Calculated properties

Y2ZrN3 (C2/m), (131) surface / r2SCAN meta-GGA / surface formation energy 1.28 J/m²
(10-10)-oriented Be2SiC2 surface (P63mc, no. 186) / r2SCAN meta-GGA / surface formation energy 2.32 J/m²
(331)-oriented luzonite-type In3GaAs4 surface (P-43m, no. 215) / r2SCAN+rVV10 (remark: may be polar) / surface formation energy 0.88 J/m²
Ca6NiAs2 (calcium nickel arsenide) (P-62m, no. 189), (10-10)-oriented surface, 20.4 Å thick layer / DFT (PBEsol) / surface formation energy 0.53 J/m²
(10-11)-oriented intermetallic Rh2AuSn4 surface (R-3m, no. 166) / r2SCAN meta-GGA / surface formation energy 0.89 J/m²
GaAl4N5 (gallium aluminum nitride) (P3m1, no. 156), (11-21)-oriented surface / r2SCAN meta-GGA (remark: may be polar) / surface formation energy 2.60 J/m²
BaRh2P2 (barium rhodium phosphide) (I4/mmm, no. 139), (103)-oriented surface, terminated by Rh over P / r2SCAN meta-GGA / surface formation energy 0.80 J/m²
(010)-oriented Nd(NH2SO3)3·2H2O surface (P-1, no. 2) / r2SCAN+D4 / surface formation energy 0.23 J/m²
Ca5Al2Si3O14 (C2/c), (10-1) surface, ending in Si over CaO / r2SCAN meta-GGA / surface formation energy 1.44 J/m²
(11-20)-oriented hexagonal MnInO3 surface (P63cm, no. 185), terminated by Mn3O5 over O / r2SCAN+U / surface formation energy 0.98 J/m²
(101)-oriented intermetallic HfPdZn4 surface (P4/mmm, no. 123), 11.5 Å thick layer / r2SCAN meta-GGA / surface formation energy 1.58 J/m²
K3Co5O10 (C2221), (110) surface / r2SCAN+U+rVV10 / surface formation energy 1.45 J/m²